First-principles data

formula, symmetry, functional, result
Fe, Fm-3m, PET-OMat-S (machine-learned potential), unit cell volume 41.30 Å³; number of atoms in the cell 4
Mg₂RhH₅, "P4/nmm, tetragonal", DFT (r2SCAN), unit cell volume (Z = 2) 142.6 Å³
UNi₄Pt, "R3m, rhombohedral", DFT-PBEsol, "unit cell volume (hexagonal axes, Z = 3) 242.3 Å³; volume per atom 13.46 Å³"
HfZrNbN₃, "I4mm, tetragonal", MACE-MPA-0 (machine-learned potential), unit cell volume (12 atoms) 140.5 Å³; volume per atom 11.71 Å³